{"formula": "Pb2TiO4", "sg": "I4/mmm", "xc": "LDA", "calculated direct band gap [eV]": 1.390}
{"formula": "MgAl2O4 spinel", "sg": "Fd-3m", "case": "-0.8% uniaxial strain along [110]", "xc": "HSE", "calculated direct band gap [eV]": 7.232}
{"formula": "Ga4AsP2Sb", "sg": "I-4", "xc": "r²SCAN", "electron effective mass m* [m_0]": 0.10}
{"formula": "BaMgSn6", "sg": "P4/mmm", "case": "119Sn Mössbauer spectrum", "xc": "r²SCAN", "mean isomer shift δ with respect to CaSnO3 or SnO2 [mm/s]": 2.37}
{"formula": "Ti3O3N2", "sg": "Cm", "case": "at a temperature of 600 K", "xc": "r²SCAN", "third-order force as a percentage of the second-order force for classical thermal displacements": 19, "percentage contribution of four-phonon processes to the scattering of heat-carrying phonons": 12, "coherences' conductivity κ_C as a percentage of total lattice thermal conductivity": 23}
{"formula": "ZrVSi2O7", "sg": "C2", "case": "at a temperature of 600 K", "xc": "r2SCAN+U", "lattice thermal conductivity along the a axis within a single 100 nm grain [W/(m K)]": 3.2, "b-axis lattice thermal conductivity of a single 100 nm grain [W/(m K)]": 2.6, "single-grain lattice thermal conductivity κ_l (c axis, 100 nm grain) [W/(m K)]": 2.9}
{"formula": "DyPo", "sg": "Fm-3m", "xc": "r2SCAN+rVV10", "nearest-neighbour bond length d(Dy–Po) [Å]": 3.13}
{"formula": "RbLiHgTe2", "sg": "I-4m2", "xc": "r2SCAN+rVV10", "electron density-of-states effective mass [m_0]": 0.15, "conduction-band effective DOS at 300 K [per cm³]": 1.4e+18, "gap to the next-higher conduction band [eV]": 2.06, "m_h* [m_0]": 0.56, "valence band DOS mass [m_0]": 1.1, "300 K effective density of valence-band states N_V [per cm³]": 3e+19}